GGA-PBEsol run on Mn5NiCu4 (P3m1, No. 156) (remark: not the ground state) finished: volume of the unit cell = 109.1 Å³, number of atoms in the cell = 10, volume per atom = 10.91 Å³
PET-OMat-S (machine-learned potential) run on Ti5Mn4Cu (P4/mmm, No. 123) finished: conventional cell volume = 135.5 Å³, number of atoms in the cell = 10